Computed values

With r²SCAN+U, we obtain for Mg₃CuK₄F₁₂ in I4/mmm an energy above hull of 9 meV/atom and a density of 3.39 g/cm³.
Calculations on RbUSe2Cl in P21/m with r²SCAN+rVV10 yield a cohesive energy of 4.49 eV/atom, a density of 5.17 g/cm³ and a formation energy with spin-orbit coupling of -1.791 eV/atom.
Calculations on Ir₇Er₄Ge₆ in Im3̄m with r2SCAN yield a mean on site force constant (Er) of 135 N/m, a mean on site force constant (Ir) of 208 N/m and a mean on site force constant (Ge) of 183 N/m.
Calculations on a neutral O monovacancy in NiBiO₃ in P2₁/m (site 2e at 0.85 0.25 0.03, O-rich) with r²SCAN+U yield a change of net moment of 0.0 μB.
Calculations on Sr2GaSn in Amm2 with r2SCAN yield an interband ε2 (0.5 eV) of 2.1, an interband ε2 (0.75 eV) of 9.3, an interband ε2 (1 eV) of 7.3, an interband ε2 (1.25 eV) of 12, an interband ε2 (1.5 eV) of 14 and an interband ε2 (2 eV) of 17.
Calculations on TiGe3O8 in Cmmm (temperature: 300) with Boltzmann equation in r²SCAN yield a mean lattice thermal conductivity at 300 K by the Boltzmann equation in r2SCAN of 23.68 W/(m K), a lattice thermal conductivity in r2SCAN at 300 K in the worst direction of 20.7 W/(m K), a ratio of the best direction's lattice thermal conductivity to the worst's at 300 K by the Boltzmann equation in r2SCAN of 1.42, a mean width of the phonons, as a share of their frequency, at 300 K by the Boltzmann equation in r2SCAN of 1.42 % and a share of the lattice thermal conductivity that is tunnelling between modes at 300 K by the Boltzmann equation in r2SCAN of 2.66 %.
Calculations on InPtFeO₆ in P4₂nm with r²SCAN+U yield an energy above hull of 189 meV/atom, a density of 7.44 g/cm³ and a formation energy with spin-orbit coupling of -1.149 eV/atom.
With HSE06, we obtain for Al₆RhTi in P4/mmm an elastic constant C33 of 197.1 GPa, an elastic constant C44 of 94.62 GPa, a Poisson's ratio (Hill average) of 0.256, a longitudinal speed of sound in a polycrystal of 7.288 km/s, a transverse speed of sound in a polycrystal of 4.175 km/s and an elastic Debye temperature of 560.9 K.
Calculations on Gd₂Si₂O₇ in P2₁/c (at 300 K) with r2SCAN yield a lattice thermal conductivity of 2.9 W/(m K), an isotopically pure lattice thermal conductivity of 2.9 W/(m K), a lattice thermal conductivity in 100 nm grains of 2.3 W/(m K), a lattice thermal diffusivity of 1.2 mm²/s, an isochoric heat capacity of 2.40 MJ/(m³ K) and a heat capacity weighted anharmonic linewidth percent of frequency of 1.8.
Calculations on amorphous Hf-Zr-Al-O-N (cation ratio Hf:Zr:Al = 46:36:18, N/(N+O) = 0.13) with r²SCAN with HSE06's shift (remark: a learned potential made the glass) yield a computed Tauc gap of 4.159 eV and a refractive index at 633 nm of 2.165.
Calculations on Ti₄CuS₈ in R3̄m with r2SCAN yield an absorption of a small sphere in water (400 to 700 nm) of 14 μm²/μm³ and an absorption of a small sphere in water (700 to 1350 nm) of 5.0 μm²/μm³.
Calculations on Pt₂PdIr in P4/mmm with r2SCAN yield a nearest neighbours (Ir–Pt) of 2.72 Å and a nearest neighbours (Pd–Pd) of 2.77 Å.
With r²SCAN+rVV10, we obtain for Zn-kapellasite (Cu₃ZnO₆H₆Cl₂) a formation energy of -1.06 eV per atom.
Calculations on PaRb₅Se₅ in C2/m with r²SCAN+rVV10 shifted to the HSE06 gap yield a refractive index at 589 nm (at 12° from a) of 2.19, a refractive index at 589 nm (at 32° from c) of 2.22 and a refractive index at 589 nm (along b) of 2.34.
Calculations on YSnF7 in P21/c with r2SCAN yield an energy above hull of 0.0 meV/atom, a cohesive energy of 5.02 eV/atom, a density of 4.33 g/cm³ and a formation energy with spin-orbit coupling of -3.514 eV/atom.
With r²SCAN+rVV10, we obtain for K₃HCl₂ in Immm a nearest neighbours (K–H) of 2.90 Å and a nearest neighbours (K–Cl) of 3.06 Å.